trigonal LiZn4AlSe6 in P3, No. 143 | r²SCAN+rVV10 | volume of the unit cell (Z = 1): 271.3 Å³
orthorhombic ZrNiSi2 in Pmn21, No. 31 | MACE-MPA-0 (machine-learned potential) | volume of the unit cell: 114.3 Å³ | number of formula units Z: 2 | volume per atom: 14.28 Å³
orthorhombic Ru3Ir in Imm2, No. 44 | PET-OMAD-S (machine-learned potential) | volume of the unit cell (Z = 2): 107.8 Å³ | volume per atom: 13.48 Å³
Cu5O4F in P6/mmm | r2SCAN | volume of the unit cell: 140.7 Å³ | number of formula units Z: 1 | volume per atom: 14.07 Å³